Calculated properties

Within r2SCAN+rVV10 with HSE06 band edges, a native Cl interstitial in rubidium cadmium chloride in Pnma is found to have a spectral width of the emission at T = 300 K (e⁻ capture, initial q = 0) of 0.62 eV. P on Si's site in K2ZrSi3O9 in P63/m was studied in r2SCAN with HSE06 band edges (remark: further charges may be stable), where its luminescence band width at 300 K for capture of a hole by the defect with charge 0 equals 0.80 eV.